DFT results

Zr6C5 (space group C2/m) | DFT (r2SCAN) | plasma frequency: 3.45 eV | rms Fermi velocity: 5.24 ×10⁵ m/s | resistivity times mean free path: 22.4 ×10⁻¹⁶ Ω m² | lowest plasma frequency: 2.92 eV | highest plasma frequency: 3.88 eV | resistivity times mean free path along best axis: 17.9 ×10⁻¹⁶ Ω m²